* RuSi0.733Al0.267 (Pm-3m), random alloy: r2SCAN ΔH_mix -67.5 meV atom⁻¹, interaction parameter Ω -0.690 eV per shared site, ρ_calc 8.56 g cm⁻³, V/V_Vegard − 1 -0.8 %
* CuSn2O3 (P4mm): rev-vdW-DF2 atomic volume 16.3 Å^3/atom
* Tl3VSe4 (I-43m), hole transport: HSE06 + SOC peak τ-scaled power factor σS²/τ at 300 K 37 ×10¹⁰ W/(m K² s), peak τ-scaled power factor σS²/τ at 600 K 60 ×10¹⁰ W/(m K² s), peak τ-scaled power factor σS²/τ at 900 K 74 ×10¹⁰ W/(m K² s)
* Mg3Ag2Zn7 (R-3m): r2SCAN ε_1 at 633 nm -20, optical dielectric constant (imaginary part, 633 nm) 24